[r²SCAN+rVV10] W2Te3S (Cm): unit cell volume = 580.1 Å³, number of atoms in the cell = 24
[PET-MAD-S 1.6+D3(BJ) (machine-learned potential)] Cs2H2FI3 (Fmm2): volume of the conventional unit cell = 1214 Å³, number of atoms in the cell = 32
[r2SCAN meta-GGA] WO3 (Pnma): cell volume = 207.0 Å³, number of atoms in the cell = 16
[MACE-MPA-0 (machine-learned potential)] NiAg2Cu2Al5 (Cm): cell volume = 303.8 Å³, number of formula units Z = 2
[SCAN] MoAs (P-6m2): unit-cell volume = 31.68 Å³, number of atoms in the cell = 2
[MACE-MPA-0 (machine-learned potential)] Ni5Li (P-62m): unit cell volume = 65.85 Å³, number of formula units Z = 1, volume per atom = 10.98 Å³
[PBE+D3(BJ)] AlB6P7 (Fmm2): volume of the unit cell = 914.8 Å³, number of formula units Z = 4
[MACE-MPA-0 (machine-learned potential)] Pt2HfB2 (I4/mmm): cell volume (Z = 2) = 124.4 Å³
[DFT-LDA] Al3Mo5 (I4/mcm): cell volume (32 atoms) = 471.8 Å³
[DFT (PBEsol)] W2AlCuO8 (P2): cell volume = 124.2 Å³, number of atoms in the cell = 12
[r2SCAN meta-GGA] PoSe (P4/mmm): unit cell volume (2 atoms) = 61.20 Å³, volume per atom = 30.60 Å³
[r2SCAN meta-GGA] V11Cr4 (P42/mnm): volume of the conventional unit cell (Z = 2) = 387.6 Å³
[r²SCAN+rVV10] Sc2Ba3O6 (I4/mmm): unit cell volume (22 atoms) = 364.5 Å³
[r2SCAN meta-GGA] Co5TiHf4NaSb4Te2 (P3m1): unit cell volume = 334.0 Å³, number of formula units Z = 1
[r2SCAN meta-GGA] GaTaO4 (C2/m): cell volume V = 300.2 Å³, number of formula units Z = 4
[r²SCAN+rVV10] AgTmTe2 (I-42d): unit-cell volume = 571.4 Å³, number of formula units Z = 4, volume per atom = 35.71 Å³
[DFT (PBE)] Ca2SSe (P-6m2): volume of the conventional unit cell = 123.1 Å³, number of atoms in the cell = 4
[DFT (PBEsol)] Al7ScN8 (Cm): volume of the unit cell = 348.1 Å³, number of atoms in the cell = 32
[DFT (PBEsol)] Zn3Rh4Sb (I4/mmm): unit cell volume = 223.1 Å³, number of formula units Z = 2
[SCAN+rVV10] TaP (I4_1md): cell volume = 123.7 Å³, number of formula units Z = 4, volume per atom = 15.46 Å³
[r²SCAN+rVV10] MgGdKSe3 (Cmcm): unit-cell volume (Z = 4) = 683.5 Å³
[r²SCAN+rVV10] MgBa3Te2S3 (P2_1): unit cell volume = 552.4 Å³, number of formula units Z = 2, volume per atom = 30.69 Å³
[r2SCAN meta-GGA] Mo4Zn3MgO16 (C2): cell volume V = 524.0 Å³, number of formula units Z = 2, volume per atom = 10.92 Å³
[SevenNet-l3i5 (machine-learned potential)] CoIr2PdGe4 (Pm): cell volume = 123.7 Å³, number of atoms in the cell = 8
[rev-vdW-DF2] Sn2Mo2S5Se3 (Cm): volume of the conventional unit cell = 538.4 Å³, number of formula units Z = 2, volume per atom = 22.43 Å³
[DFT (PBEsol)] SrCaO2 (P4/mmm): unit cell volume = 69.01 Å³, number of formula units Z = 1
[r²SCAN+U] Cu3BaO4 (Cmmm): unit cell volume = 239.4 Å³, number of formula units Z = 2
[DFT (PBEsol)] Ba2GeO4 (I4/mmm): volume of the unit cell = 206.5 Å³, number of formula units Z = 2, volume per atom = 14.75 Å³
[DFT-LDA] CsIrS2 (P63/mmc): unit-cell volume = 167.7 Å³, number of atoms in the cell = 8
[DFT (PBEsol)] WSrO3 (Pm-3m): unit cell volume (5 atoms) = 62.23 Å³
[r²SCAN+rVV10] Zr2RhLiS6 (R-3): volume of the unit cell (hexagonal axes, 30 atoms) = 602.1 Å³
[PET-OMAD-S (machine-learned potential)] BiGaPt2ZrHf (I-4): cell volume V (Z = 4) = 499.2 Å³